BaCdAsF in P4/nmm
functional: r2SCAN
phonon entropy at 50 K: 22.8 J/(mol K)
phonon entropy at 100 K: 62.0 J/(mol K)
phonon entropy at 200 K: 119.6 J/(mol K)
phonon entropy at 298 K: 156.8 J/(mol K)
phonon entropy at 600 K: 225.2 J/(mol K)
phonon entropy at 1000 K: 275.6 J/(mol K)

CdI2-type TiCl2 in P-3m1
functional: r²SCAN+U+rVV10
phonon entropy at 50 K: 8.4 J/(mol K)
phonon entropy at 100 K: 28.2 J/(mol K)
phonon entropy at 200 K: 65.4 J/(mol K)
phonon entropy at 298 K: 91.8 J/(mol K)
phonon entropy at 600 K: 141.9 J/(mol K)
phonon entropy at 1000 K: 179.7 J/(mol K)
lab value: standard entropy = 87.4 J/(mol K) (298 K)